DFT results

| formula | symmetry | theory | result |
|---|---|---|---|
| tetragonal cesium vanadium bromide (Cs2VBr4) | I4/mmm | r²SCAN+U+rVV10 | shortest V–Br distance 2.66 Å; shortest Cs–Br distance 3.59 Å |
| tetragonal indium gallium sulfide (InGaS2) | I4/mcm | r²SCAN | shortest Ga–S distance 2.28 Å; In–In nearest-neighbor distance 2.95 Å |
| Sr2Pt4InGe3 | P-4m2 | r²SCAN | shortest Pt–Ge distance 2.47 Å; shortest Pt–In distance 2.66 Å; shortest Sr–Pt distance 3.35 Å |
| rhombohedral cesium tin chloride (Cs6SnCl8) | R-3 | r²SCAN+rVV10 | shortest Sn–Cl distance 2.86 Å; shortest Cs–Cl distance 3.43 Å |
| tetragonal intermetallic V2FePt | P4/mmm | r²SCAN | shortest V–Fe distance 2.48 Å; Pt–Pt nearest-neighbor distance 2.72 Å |
| tetragonal intermetallic YbCr4Al8 | I4/mmm | r²SCAN | Cr–Cr nearest-neighbor distance 2.60 Å; shortest Cr–Al distance 2.61 Å; shortest Yb–Al distance 3.13 Å |
| Y8Ge5Se | I-4 | r²SCAN | shortest Y–Ge distance 2.87 Å; shortest Y–Se distance 2.92 Å |
| rhombohedral sodium osmium oxide (NaOsO3) | R3 | r²SCAN | shortest Os–O distance 1.75 Å; shortest Na–O distance 2.37 Å |